Computed values

- Mg3Zn4S7 in No. 160: PET-OMat-S (machine-learned potential) unit-cell volume (hexagonal axes, Z = 3) 898.7 Å³
- GeScSb3S7 in No. 156: DFT (LDA) unit cell volume (12 atoms) 259.1 Å³
- Pb5HgSTe5 in Cm: DFT-PBE unit cell volume 981.0 Å³, number of formula units Z 2, volume per atom 40.87 Å³
- TiTa6Nb2 in P-3m1: DFT-r2SCAN cell volume V 161.0 Å³, number of formula units Z 1
- Au2GaSb2 in No. 36: DFT-PBEsol conventional cell volume (Z = 4) 467.9 Å³
- LiSc8In23 in No. 123: DFT-r2SCAN volume of the conventional unit cell (Z = 1) 714.9 Å³
- MgCdZnSe2S in No. 5: DFT-r2SCAN unit cell volume (Z = 4) 591.8 Å³, volume per atom 24.66 Å³
- MgRhB in No. 70: DFT-r2SCAN volume of the unit cell 594.7 Å³, number of formula units Z 16
- Hf2CN in No. 166: DFT-PBE cell volume V (hexagonal axes, 12 atoms) 146.7 Å³
- KMgAs in No. 129: DFT (LDA) conventional cell volume (6 atoms) 151.8 Å³
- Na2TaBr6 in No. 225: SevenNet-l3i5 (machine-learned potential) cell volume (36 atoms) 1142 Å³
- C15 TaV2 in No. 227: RPBE conventional cell volume (24 atoms) 371.8 Å³, volume per atom 15.49 Å³
- AgGaP2SeS5 in P1: rev-vdW-DF2 conventional cell volume 209.9 Å³, number of atoms in the cell 10
- hausmannite (manganomanganic oxide): DFT-PBEsol unit cell volume 301.3 Å³, number of atoms in the cell 28, volume per atom 10.76 Å³
- In3PAsSb in No. 156: PET-MAD-S 1.6 (machine-learned potential) cell volume V 177.1 Å³, number of atoms in the cell 6, volume per atom 29.52 Å³
- V5GaAl2 in No. 25: DFT-PBE unit-cell volume (8 atoms) 112.6 Å³, volume per atom 14.07 Å³